Calculated properties

formula & space group & method & result \\
\hline
tetragonal MgPd₃Au₁₂ & P4/mmm & r²SCAN & average Bader volume of Mg 5.5 Å3; average Bader volume of Pd 15.4 Å3; average Bader volume of Au 18.3 Å3 \\
tetragonal Ca₂NiZn₃Ga₄ & P4̄m2 & r²SCAN & average Bader volume of Ca 14.2 Å3; average Bader volume of Ni 17.4 Å3; average Bader volume of Zn 18.5 Å3; average Bader volume of Ga 20.2 Å3 \\
triclinic VOF₂ (vanadium oxydifluoride) & P1 & r²SCAN+U & average Bader volume of V 7.0 Å3; average Bader volume of O 14.8 Å3; average Bader volume of F 13.8 Å3 \\
monoclinic PbIrBr₆ & C2/m & r²SCAN+rVV10 & average Bader volume of Pb 25.5 Å3; average Bader volume of Ir 15.9 Å3; average Bader volume of Br 34.2 Å3 \\
orthorhombic BaCa₂Au₂ & Cmc2₁ & r²SCAN & average Bader volume of Ba 32.0 Å3; average Bader volume of Ca 16.9 Å3; average Bader volume of Au 46.3 Å3 \\
orthorhombic MgHfO₃ (magnesium hafnate) & Pnma & r²SCAN & average Bader volume of Mg 5.1 Å3; average Bader volume of Hf 9.8 Å3; average Bader volume of O 13.8 Å3 \\
tetragonal Sc₂CoNi & P4/mmm & r²SCAN & average Bader volume of Sc 10.8 Å3; average Bader volume of Co 20.3 Å3; average Bader volume of Ni 20.5 Å3 \\
hexagonal TiNbSi & P6̄2m & r²SCAN & average Bader volume of Ti 10.6 Å3; average Bader volume of Nb 16.8 Å3; average Bader volume of Si 20.1 Å3 \\
SrPd2F11 & I4/mcm & r²SCAN & average Bader volume of Sr 16.9 Å3; average Bader volume of Pd 10.0 Å3; average Bader volume of F 14.5 Å3 \\
hexagonal TaCoB₄ & P6/mmm & r²SCAN & average Bader volume of Ta 10.8 Å3; average Bader volume of Co 8.4 Å3; average Bader volume of B 7.3 Å3 \\
tetragonal CoPtAl₂ & P4/mmm & r²SCAN & average Bader volume of Co 18.0 Å3; average Bader volume of Pt 23.3 Å3; average Bader volume of Al 5.3 Å3 \\
TlCrCl3 & Pnma & r²SCAN+U+rVV10 & average Bader volume of Tl 28.3 Å3; average Bader volume of Cr 11.5 Å3; average Bader volume of Cl 27.3 Å3 \\
tetragonal La₂CrIr₃As₄ & P4̄m2 & r²SCAN & average Bader volume of La 20.7 Å3; average Bader volume of Cr 13.0 Å3; average Bader volume of Ir 21.3 Å3; average Bader volume of As 17.9 Å3 \\
triclinic Cu₄Mo₅O₁₇ & P1̄ & r²SCAN & average Bader volume of Cu 11.6 Å3; average Bader volume of Mo 9.3 Å3; average Bader volume of O 12.9 Å3 \\
ScMgNiRh & F-43m & r²SCAN & average Bader volume of Sc 10.2 Å3; average Bader volume of Mg 5.4 Å3; average Bader volume of Ni 19.4 Å3; average Bader volume of Rh 25.7 Å3 \\
monoclinic C₄H₄N₈ & P2₁/c & r²SCAN+rVV10 & average Bader volume of C 8.0 Å3; average Bader volume of H 5.1 Å3; average Bader volume of N 13.1 Å3 \\
hexagonal Zr₄Al₃C₆ & P6₃/mmc & r²SCAN & average Bader volume of Zr 11.6 Å3; average Bader volume of Al 4.2 Å3; average Bader volume of C 16.9 Å3 \\
orthorhombic BaMgSnSb₂ & Cmc2₁ & r²SCAN+rVV10 & average Bader volume of Ba 30.3 Å3; average Bader volume of Mg 8.0 Å3; average Bader volume of Sn 28.8 Å3; average Bader volume of Sb 48.6 Å3 \\
rhombohedral K₂ScInI₆ & R3 & r²SCAN+rVV10 & average Bader volume of K 23.4 Å3; average Bader volume of Sc 11.5 Å3; average Bader volume of In 30.6 Å3; average Bader volume of I 54.2 Å3 \\
K2Zn2MnTe4 & C2/m & r²SCAN+rVV10 & average Bader volume of K 22.4 Å3; average Bader volume of Zn 15.8 Å3; average Bader volume of Mn 14.9 Å3; average Bader volume of Te 44.3 Å3 \\
rhombohedral La₃Rh₂Pt₇ & R3̄m & r²SCAN & average Bader volume of La 19.8 Å3; average Bader volume of Rh 16.3 Å3; average Bader volume of Pt 19.5 Å3 \\
monoclinic C₈H₆S₂ & P2₁/c & r²SCAN+rVV10 & average Bader volume of C 11.5 Å3; average Bader volume of H 6.5 Å3; average Bader volume of S 25.9 Å3 \\
Fe3NiAl4 & P2/m & r²SCAN & average Bader volume of Ni 18.0 Å3; average Bader volume of Fe 17.6 Å3; average Bader volume of Al 6.9 Å3 \\
monoclinic ZnSO₄·H₂O & C2/c & r²SCAN & average Bader volume of Zn 8.7 Å3; average Bader volume of H 1.6 Å3; average Bader volume of S 3.4 Å3; average Bader volume of O 14.7 Å3 \\